| compound | symmetry | case | method | remark | result | lab value |
|---|---|---|---|---|---|---|
| Ni4W | #87 | absolute temperature 300 K | DFT-r2SCAN | metallic, and in good metals electrons carry most of the heat; the lattice part leaves out scattering by electrons, so may be too high | electron thermal conductivity k_e at 300 K (WF law) 28 W/m-K; lattice thermal conductivity (κ_l) along [100] 11 W/m-K; lattice thermal conductivity along [010] 11 W/m-K; LTC along the c-axis 12 W/m-K | - |
| TaV2Ge6 | C222 | - | DFT-r2SCAN | metallic, and in good metals electrons carry most of the heat | electron thermal conductivity k_e at 300 K (WF law) 9.9 W/m-K; ratio of bulk modulus to shear modulus 1.33; longitudinal speed of sound 5.83 km s⁻¹; shear wave velocity 3.58 km s⁻¹; Debye velocity 3.95 km s⁻¹; Debye characteristic temperature 476 K; minimum lattice thermal conductivity 1.2 W/m-K | - |
| CuAu-I-type platinum manganese | - | absolute temperature 300 K | DFT-r2SCAN | metallic, and in good metals electrons carry most of the heat; the lattice part leaves out scattering by electrons, so may be too high | PBEsol Wiedemann-Franz electronic thermal conductivity κ_el at 300 K 67 W/m-K; κ_ph 11 W/m-K; lattice thermal conductivity without isotope scattering 11 W/m-K; κ_L at 100 nm grain size 7.4 W/m-K; lattice component of thermal diffusivity 4.2 mm²/s; heat capacity at constant volume (C_v) 2.68 MJ/(m³ K); anharmonic phonon linewidth as a percentage of phonon frequency (weighted by heat capacity) 0.95 | - |
| N5Sc4Zr | #71 | - | DFT-r2SCAN | metallic, and in good metals electrons carry most of the heat | electron thermal conductivity k_e at 300 K (WF law) 46 W/m-K; ratio of bulk modulus to shear modulus 1.29; longitudinal speed of sound 9.62 km s⁻¹; shear wave velocity 5.94 km s⁻¹; Debye velocity 6.55 km s⁻¹; Debye characteristic temperature 864 K; minimum lattice thermal conductivity 2.3 W/m-K | - |
| GaTiZn | #187 | - | DFT-r2SCAN | metallic, and in good metals electrons carry most of the heat | electron thermal conductivity k_e at 300 K (WF law) 22 W/m-K; ratio of bulk modulus to shear modulus 1.42; longitudinal speed of sound 5.98 km s⁻¹; shear wave velocity 3.60 km s⁻¹; Debye velocity 3.98 km s⁻¹; Debye characteristic temperature 480 K; minimum lattice thermal conductivity 1.2 W/m-K | - |
| CaLiPb | #187 | - | DFT-r2SCAN | metallic, and in good metals electrons carry most of the heat | electron thermal conductivity k_e at 300 K (WF law) 14 W/m-K; ratio of bulk modulus to shear modulus 1.22; longitudinal speed of sound 3.54 km s⁻¹; shear wave velocity 2.21 km s⁻¹; Debye velocity 2.44 km s⁻¹; Debye characteristic temperature 246 K; minimum lattice thermal conductivity 0.51 W/m-K | - |
| Ga12Ho4Pd | #229 | - | DFT-r2SCAN | metallic, and in good metals electrons carry most of the heat | electron thermal conductivity k_e at 300 K (WF law) 28 W/m-K; ratio of bulk modulus to shear modulus 1.48; longitudinal speed of sound 4.45 km s⁻¹; shear wave velocity 2.65 km s⁻¹; Debye velocity 2.94 km s⁻¹; Debye characteristic temperature 332 K; minimum lattice thermal conductivity 0.78 W/m-K | - |
| Ta2IrAl3 | P63/mmc | - | DFT-r2SCAN | metallic, and in good metals electrons carry most of the heat | electron thermal conductivity k_e at 300 K (WF law) 16 W/m-K; ratio of bulk modulus to shear modulus 1.69; longitudinal speed of sound 5.60 km s⁻¹; shear wave velocity 3.22 km s⁻¹; Debye velocity 3.57 km s⁻¹; Debye characteristic temperature 429 K; minimum lattice thermal conductivity 1.1 W/m-K | - |
| CuHfPdTi | #99 | - | DFT-r2SCAN | metallic, and in good metals electrons carry most of the heat | electron thermal conductivity k_e at 300 K (WF law) 35 W/m-K; ratio of bulk modulus to shear modulus 2.25; longitudinal speed of sound 4.81 km s⁻¹; shear wave velocity 2.54 km s⁻¹; Debye velocity 2.84 km s⁻¹; Debye characteristic temperature 335 K; minimum lattice thermal conductivity 0.86 W/m-K | - |
| cubic Laves phase Al2Ho | - | - | DFT-r2SCAN | metallic, and in good metals electrons carry most of the heat | electron thermal conductivity k_e at 300 K (WF law) 22 W/m-K; ratio of bulk modulus to shear modulus 1.28; longitudinal speed of sound 5.43 km s⁻¹; shear wave velocity 3.35 km s⁻¹; Debye velocity 3.70 km s⁻¹; Debye characteristic temperature 407 K; minimum lattice thermal conductivity 0.92 W/m-K | - |
| hexagonal Mg2Ni | #180 | - | DFT-r2SCAN | metallic, and in good metals electrons carry most of the heat | electron thermal conductivity k_e at 300 K (WF law) 38 W/m-K; ratio of bulk modulus to shear modulus 2.25; longitudinal speed of sound 5.63 km s⁻¹; shear wave velocity 2.97 km s⁻¹; Debye velocity 3.32 km s⁻¹; Debye characteristic temperature 387 K; minimum lattice thermal conductivity 0.98 W/m-K | Debye temperature = 420 K (Ni-site Debye temperature only, from gamma-ray scattering, nuclear resonant photon scattering) |